Computed values

Calculations on orthorhombic Cl [Cmce, no. 64] with HSE06+D3 yield a unit cell volume (8 atoms) of 252.3 Å³.

With r²SCAN, we obtain for monoclinic TlLaOSe [P21/m, no. 11] a unit cell volume (Z = 2) of 204.6 Å³.

Calculations on B2 NiTi with vdW-DF-cx yield a unit cell volume of 26.29 Å³, a number of formula units Z of 1 and a volume per atom of 13.14 Å³.

Calculations on rhombohedral GeSb2Te4 [R-3m, no. 166] with PET-MAD-S 1.6 (machine-learned potential) yield a unit cell volume (hexagonal axes) of 628.2 Å³ and a number of formula units Z of 3.

With HSEsol, we obtain for triclinic SrGa2GeSe6 [P1, no. 1] a unit cell volume of 261.6 Å³ and a number of atoms in the cell of 10.

With r²SCAN, we obtain for rhombohedral SrNi2Rh [R3m, no. 160] a unit cell volume (hexagonal axes) of 236.8 Å³ and a number of formula units Z of 3.

With optB88-vdW, we obtain for La2CoNiS6 [R-3] a unit cell volume (hexagonal axes, Z = 3) of 572.9 Å³.

With r2SCAN+D3, we obtain for tetragonal BiOBr [P4/nmm, no. 129] a unit cell volume of 125.9 Å³, a number of formula units Z of 2 and a volume per atom of 20.98 Å³.

Calculations on tetragonal BaCoSi [P4/nmm, no. 129] with r²SCAN yield a unit cell volume (6 atoms) of 155.7 Å³ and a volume per atom of 25.95 Å³.

With LDA, we obtain for Y3ScBiTe3 [Amm2] a unit cell volume (Z = 2) of 432.7 Å³ and a volume per atom of 27.04 Å³.

Calculations on monoclinic Ga5AlSbAs5 [Pm, no. 6] with PET-OMat-S (machine-learned potential) yield a unit cell volume of 298.1 Å³ and a number of formula units Z of 1.

Calculations on tetragonal UNi2Si2 [I4/mmm, no. 139] with r²SCAN yield a unit cell volume of 149.4 Å³ and a number of formula units Z of 2.

With HSE06, we obtain for Hg2SiTe4 [I-42m] a unit cell volume of 485.2 Å³ and a number of atoms in the cell of 14.

Calculations on Ba2OTe [P4/nmm] with r²SCAN yield a unit cell volume (8 atoms) of 258.7 Å³.

With PBEsol, we obtain for Rb2CaBr4 [I4/mmm] a unit cell volume (Z = 2) of 533.0 Å³.

Calculations on B2 ScAg [Pm-3m, no. 221] with r²SCAN yield a unit cell volume of 39.91 Å³, a number of formula units Z of 1 and a volume per atom of 19.95 Å³.

With r2SCAN+U, we obtain for monoclinic Ba2UZrO6 [C2/m, no. 12] a unit cell volume of 321.6 Å³ and a number of formula units Z of 2.

Calculations on tetragonal Ca4CBr4 [I4/mmm, no. 139] with PBEsol yield a unit cell volume of 433.5 Å³, a number of formula units Z of 2 and a volume per atom of 24.09 Å³.

Calculations on CsRb2Ag3As2 [R-3m] with rSCAN yield a unit cell volume (hexagonal axes, 24 atoms) of 740.5 Å³ and a volume per atom of 30.85 Å³.

Calculations on rhombohedral CrSnF6 [R-3, no. 148] with SevenNet-l3i5 (machine-learned potential) yield a unit cell volume (hexagonal axes) of 368.9 Å³ and a number of atoms in the cell of 24.

With PET-OMat-S (machine-learned potential), we obtain for hexagonal ZrWN2 [P-6, no. 174] a unit cell volume of 143.8 Å³ and a number of formula units Z of 3.

With PET-OMAD-S (machine-learned potential), we obtain for trigonal PbMg2Cl6 [P-31m, no. 162] a unit cell volume of 222.4 Å³ and a number of formula units Z of 1.

Calculations on orthorhombic Sr2Nb2O7 [Cmcm, no. 63] with r²SCAN yield a unit cell volume of 616.7 Å³ and a number of atoms in the cell of 44.

With EAM (force field), we obtain for Fe3Pt [Pm-3m] a unit cell volume of 47.73 Å³, a number of atoms in the cell of 4 and a volume per atom of 11.93 Å³.

Calculations on tetragonal Li2MgCdSb2 [P-4m2, no. 115] with PET-MAD-S 1.6 (machine-learned potential) yield a unit cell volume of 147.4 Å³, a number of formula units Z of 1 and a volume per atom of 24.56 Å³.

With non-SCC DFTB (tight binding), we obtain for SiO2 [C2] a unit cell volume (Z = 8) of 388.9 Å³.

With MACE-MPA-0 (machine-learned potential), we obtain for orthorhombic Ta4TiPt3 [Cmmm, no. 65] (remark: doubtful: it relaxed to a cell whose proportions differ from the given one's by over 8%) a unit cell volume (Z = 2) of 265.5 Å³ and a volume per atom of 16.59 Å³.

Calculations on monoclinic PbGeBr4 [P2/m, no. 10] with rVV10 yield a unit cell volume of 195.6 Å³ and a number of atoms in the cell of 6.

With MACE-MPA-0 (machine-learned potential), we obtain for wurtzite ZnTe [P63mc] a unit cell volume of 119.7 Å³ and a number of atoms in the cell of 4.

With PBEsol, we obtain for BaSrPdGa [R3m] a unit cell volume (hexagonal axes) of 417.2 Å³ and a number of atoms in the cell of 12.

Calculations on rhombohedral Mg4CuAg2 [R-3m, no. 166] with r2SCAN+SOC yield a unit cell volume (hexagonal axes, Z = 3) of 398.3 Å³.

Calculations on orthorhombic MoAlSi [Fdd2, no. 43] with PBEsol yield a unit cell volume of 337.8 Å³ and a number of formula units Z of 8.